{"formula": "Be6Si4CO12", "sg": "I-43m", "xc": "HSE06", "calculated electronic band gap [eV]": 7.54}
{"formula": "Sc4RuCu3", "sg": "#123", "xc": "r²SCAN", "Ru-site V_zz [×10²¹ V/m²]": 5.19, "EFG asymmetry parameter η at the Ru site": 0.00, "unsigned quadrupole coupling constant (QCC) of Ru [MHz]": 57.7, "max. NQR freq. (Ru) [MHz]": 17.3}
{"formula": "Ga5As3S3", "sg": "#25", "case": "F replacing S (F_S), site multiplicity 1, Wyckoff letter b, coordinates 0, 0.5, 0.8", "xc": "r2SCAN with HSE06 band edges", "(+/-) charge transition level above the VBM [eV]": 1.33, "(+/-) charge transition level below the CBM [eV]": 0.38}
{"formula": "F-43m ZnSe(110) on I-42d CuAlSe2(110)", "xc": "r2SCAN+rVV10 with dielectric-dependent hybrid r2SCAN band edges", "valence-band offset (ZnSe minus CuAlSe2) [eV]": -0.69}
{"formula": "CoAlTeO6", "sg": "#15", "xc": "r2SCAN+U", "effective electron mass in the a direction [m0]": 5.8, "b-axis electron effective mass [m0]": 7.9, "electron mass parallel to the c-axis [m0]": 50}
{"formula": "YAg2GaS4", "sg": "#1", "case": "Ga vacancy (V_Ga), 1a (0.43, 0.55, 0.52), allowed μ_i giving the lowest defect ΔH_f", "xc": "r2SCAN with HSE06 band edges", "remark": "further charges may be stable", "formation energy (E_F = E_g/2) [eV]": 0.34}
{"formula": "Zn7Ga12Al", "sg": "#148", "xc": "r²SCAN", "mean net atomic charge of Zn from Bader analysis [e]": -0.07, "mean net atomic charge of Ga from Bader analysis [e]": -0.05, "mean net atomic charge of Al from Bader analysis [e]": 1.08}
{"formula": "Hf4BN3", "sg": "Pm-3m", "xc": "PET-OMAD-S (machine-learned potential)", "remark": "without LO-TO splitting", "top zone-centre optical mode [cm-1]": 639}
{"formula": "Sc2Ti2Sn2N(001)", "sg": "#139", "case": "7.4-Å-thick slab", "xc": "r²SCAN", "⟨d_NN⟩ [angstrom]": 2.372, "distance between the top and bottom atomic planes of the slab [angstrom]": 4.440, "closest atom–atom distance [angstrom]": 2.087}
{"formula": "ErMgAg", "sg": "P-62m", "xc": "r2SCAN with the coupling to phonons", "Sommerfeld coefficient γ (r2SCAN, SOC-corrected where applicable) [mJ/(mol K²)]": 7.74}
{"formula": "Y2SnSi2", "sg": "#127", "xc": "r²SCAN", "V/N [Å³/atom]": 22.3}
{"formula": "Co2N", "sg": "P-31m", "xc": "r²SCAN", "formation energy per atom [eV atom⁻¹]": 0.20}
{"formula": "BaCrP2O7", "sg": "#2", "xc": "r2SCAN+U", "Ba-site V_zz [×10²¹ V/m²]": -9.05, "EFG asymmetry parameter η at the Ba site": 0.61, "unsigned quadrupole coupling constant (QCC) of Ba [MHz]": 51.7, "max. NQR freq. (Ba) [MHz]": 27.4, "Cr-site V_zz [×10²¹ V/m²]": -1.63, "EFG asymmetry parameter η at the Cr site": 0.48}
{"formula": "Ba6SeS5", "sg": "#12", "xc": "r2SCAN+rVV10", "closest Ba–S contact distance [angstrom]": 3.16, "closest Ba–Se contact distance [angstrom]": 3.26}
{"formula": "PdAuIn", "sg": "#74", "xc": "HSE06", "elastic Debye temperature θ_D [K]": 224.8}
{"formula": "MgAs2O6", "sg": "#162", "case": "-2.4% uniaxial deformation along [11-20]", "xc": "HSE06", "V/N [Å³/atom]": 9.8}
{"formula": "Ca6HfO8", "sg": "#225", "case": "F replacing O (F_O), site 24e, (x, y, z) = (0.22, 0, 0), μ limit with the lowest defect E_form", "xc": "r2SCAN with HSE06 band edges", "remark": "further charges may be stable", "formation energy (E_F = E_g/2) [eV]": -0.88}
{"formula": "ErPt2Sn", "sg": "#194", "xc": "r²SCAN", "intraband plasma frequency [eV]": 4.85, "r.m.s. Fermi speed [×10⁵ m/s]": 6.55, "ρ_0λ product [×10⁻¹⁶ Ω m²]": 14.6, "ω_p,min [eV]": 3.32, "maximum Drude plasma frequency [eV]": 5.45, "ρλ along the most favorable axis [×10⁻¹⁶ Ω m²]": 12.1}
{"formula": "C14H14Br2NbO4", "sg": "#15", "xc": "r2SCAN+rVV10 shifted to the HSE06 gap", "calculated absorption threshold measured from the band-gap energy [eV]": 0.03, "direct optical absorption onset E_onset at 10 μm⁻¹ [eV]": 3.55, "direct absorption coefficient at 589 nm [per μm]": 0.00, "ideal solar cell efficiency for a 0.5 μm thick absorber with direct absorption only [%]": 3.4}
{"formula": "TlBa4SbO8", "sg": "#65", "xc": "r²SCAN", "m_e* [m0]": 0.48}
{"formula": "InP(100) [F-43m] with a CdS(100) [F-43m] overlayer, coincidence cell 2", "xc": "r2SCAN+rVV10", "shortest cross-interface distance d_min [angstrom]": 2.51}
{"formula": "SrMn2P2", "sg": "I4/mmm", "xc": "r2SCAN and HSE06", "static k value": 20.9}
{"formula": "SrCaAu2P2", "sg": "#164", "xc": "GGA-PBEsol", "lowest zone-center optical phonon frequency (negative if imaginary) [cm-1]": 60.07}
{"formula": "Sr2CaAl2As2P2", "sg": "#15", "xc": "r²SCAN", "theoretical density [g/cc]": 3.57, "energy above the lowest-energy combination of other phases [meV/atom]": -16, "cohesive energy per atom [eV atom⁻¹]": 4.03}